First-principles data

| Crystal | Space group | System | Method | Remark | Result |
|---|---|---|---|---|---|
| Ba3U2PuO9 | C2/m | - | r2SCAN+U | - | local magnetic moment on U 1.29 μ_B; local magnetic moment on Pu 4.28 μ_B |
| orthorhombic Rb(NH$_3$)$_2$Cl | Ibam | - | r2SCAN+rVV10 | - | effective hole mass parallel to a 2.6 m₀; b-axis hole effective mass 3.4 m₀; hole effective mass along the c axis 5.2 m₀ |
| monoclinic La$_6$PSe$_2$S$_3$ | C2/m | - | r2SCAN+rVV10 | - | volume 26.6 Å³/atom |
| La6Ru2PtCl3 | #12 | - | r2SCAN+rVV10 | - | N(E$_F$) 0.35 per eV per atom |
| orthorhombic CaAu$_2$SnSe$_4$ | I222 | - | r2SCAN+rVV10 | - | occupation n_5d per Au atom 9.6; occupied Au 5d band center relative to the valence band maximum -2.98 eV; occupation n_5s per Sn atom 1.3; occupied Sn 5s band center relative to the valence band maximum -8.25 eV; occupation n_5p per Sn atom 2.1; occupation n_4p per Se atom 4.7 |
| tetragonal EuBiV$_2$O$_8$ | I$\bar{4}$m2 | - | DFT (r2SCAN) | - | effective mass of holes in the a–b plane 2.6 m₀; hole effective mass along the c axis 1.1 m₀ |
| SrCuPF | P4/nmm | - | r2SCAN+rVV10 | - | hyperbolic window width ΔE 0.23 eV; C* (CIE L*C*h) 4; CIE L* 64; CIELAB red–green component -3; CIE b* -3; minimum plasma frequency over polarization directions 0.01 eV |
| trigonal ordered Hf$_{1.5}$Ti$_{0.5}$SnC | P3m1 | - | DFT (r2SCAN) | - | imaginary part of the interband dielectric function at 0.5 eV 25; imaginary part of the interband dielectric function at 0.75 eV 31; imaginary part of the interband dielectric function at 1 eV 24; imaginary part of the interband dielectric function at 1.25 eV 17; imaginary part of the interband dielectric function at 1.5 eV 16; imaginary part of the interband dielectric function at 2 eV 16 |
| tetragonal Mg$_4$MnTe$_4$Se | I$\bar{4}$ | T/K = 300 | r2SCAN+rVV10 | - | median phonon MFP for thermal transport 190 nm; median heat-carrier speed 2.1 km/s; median lifetime of heat-carrying phonons 86 ps |
| stannite CuZn2GaSe4 | I-42m | holes | HSE06+SOC | - | 600 K Seebeck coefficient when doped to 1e+18 carriers per cubic centimeter 614 uV/K; 600 K Seebeck coefficient when doped to 1e+19 carriers per cubic centimeter 417 uV/K; 600 K Seebeck coefficient when doped to 1e+20 carriers per cubic centimeter 234 uV/K; 600 K Seebeck coefficient when doped to 1e+21 carriers per cubic centimeter 104 uV/K |
| Ag4Au3Sn | Immm | - | DFT (r2SCAN) | - | CIELAB lightness L* 91; CIE a* -2; colour coordinate b* 15; CIE 1976 a,b chroma 15 |
| orthorhombic V$_6$FeIr | Amm2 | - | DFT (r2SCAN) | - | iron electric field gradient (V$_{zz}$) -2.06 ×10²¹ V/m²; quadrupole asymmetry parameter for iron 0.56 |
| hexagonal MnPdP | P$\bar{6}$2m | - | optB88-vdW | not the ground state | density of states within about 0.2 eV of the Fermi energy 0.669 states/eV per atom; spin polarization around the Fermi energy -17.75 %; highest spin moment of any atom 3.509 μ_B |
| CaVSbO6 | P-31c | - | r2SCAN shifted to the HSE06 gap | - | static refractive index n(0) 2.16; electronic dielectric constant 4.66; refractive index at a wavelength of 589 nm 2.28; birefringence Δn at long wavelengths 0.158; Δn(589 nm) 0.180; Abbe number V$_d$ 12 |
| Mn5FeGe3 | P63/mcm | - | DFT (r2SCAN) | the magnetic order is undecided | largest atom-resolved magnetic moment 3.51 μ_B; magnetization 0.00 T; absolute DOS spin polarization at E$_F$ 0.00 %; energy gain of the FM state over the most stable alternative spin configuration -8 meV per magnetic atom |
| monoclinic Li$_8$AsCl$_5$ | C2/m | - | r2SCAN+rVV10 | - | formation energy from the elements -1.67 eV per atom |
| tetragonal Mg$_2$Rh$_2$As | P4/mbm | - | DFT (r2SCAN) | - | magnesium electric field gradient (V$_{zz}$) 1.83 ×10²¹ V/m²; quadrupole asymmetry parameter for magnesium 0.21; modulus of the magnesium nuclear quadrupole coupling e²Qq/h 8.79 MHz; highest ν$_{NQR}$(Mg) 2.61 MHz; rhodium electric field gradient (V$_{zz}$) 6.04 ×10²¹ V/m²; quadrupole asymmetry parameter for rhodium 0.50 |
| film of amorphous Y$_{0.9}$Si$_{0.1}$O$_{1.55}$ on GaSb | - | - | dielectric-dependent PBE0 | a learned potential made the glass; this method failed its lab check | calculated gate dielectric bandgap 6.024 eV |
| rhombohedral Sc$_5$N$_4$ | R$\bar{3}$m | - | DFT (r2SCAN) | - | Drude plasma frequency 2.38 eV; root-mean-square Fermi velocity 3.18 ×10⁵ m/s; λ × ρ$_0$ 31.3 ×10⁻¹⁶ Ω m²; lowest free-carrier plasma energy 1.25 eV; highest plasma frequency ω$_p$ in any direction 2.78 eV; ρλ product along the best axis 23.7 ×10⁻¹⁶ Ω m² |
| CsNaSe | P4/nmm | - | r2SCAN+rVV10 | - | cesium electric field gradient (V$_{zz}$) 1.17 ×10²¹ V/m²; quadrupole asymmetry parameter for cesium 0.00; modulus of the cesium nuclear quadrupole coupling e²Qq/h 0.097 MHz; highest ν$_{NQR}$(Cs) 0.021 MHz; sodium electric field gradient (V$_{zz}$) 0.38 ×10²¹ V/m²; quadrupole asymmetry parameter for sodium 0.00 |
| rhombohedral Zr$_6$CAs | R$\bar{3}$ | - | DFT (r2SCAN) | - | formation energy from the elements -0.47 eV per atom |
| orthorhombic TaSbO$_4$ | Pnna | - | r2SCAN with the gap of HSE06, with independent particles | - | film k at 365 nm 0.00; film RI at 365 nm 2.50 |
| YNbRh2Sb2 | Pmn21 | - | DFT (r2SCAN) | - | nearest-neighbour bond length d(Nb–Rh) 2.48 Å; nearest-neighbour bond length d(Rh–Sb) 2.62 Å; nearest-neighbour bond length d(Y–Rh) 2.81 Å |
| orthorhombic Hf$_6$MnIr$_5$ | Immm | - | DFT (r2SCAN) | - | ε$_1$ at 633 nm -0.52; absorptive part ε$_2$ of the complex permittivity for 633 nm light 16 |